When AuSn3 in I-42m is calculated with DFT-r2SCAN, the bandgap calculated with spin–orbit coupling (SOC) is 0.00 eV.
We ran DFT-HSE06 on Zr6IrN4 in Cmcm and found that its bandgap calculated with spin–orbit coupling (SOC) is 0.00 eV.
When a chemically disordered alloy of VNbO5 in C2/c is calculated with DFT-HSE06, the bandgap calculated with spin–orbit coupling (SOC) is 3.09 eV, the computed lowest direct bandgap is 3.37 eV and the computed band-gap bowing is 1.10 eV.
When a chemically disordered alloy of Si(S1−xSex)2 (x = 0.75) in Ibam is calculated with DFT-HSE06, the bandgap calculated with spin–orbit coupling (SOC) is 2.86 eV, the computed lowest direct bandgap is 3.12 eV and the computed band-gap bowing is 0.52 eV.
We ran r2SCAN+rVV10 on LiUPuS4 in Imma and found that its bandgap calculated with spin–orbit coupling (SOC) is 0.00 eV.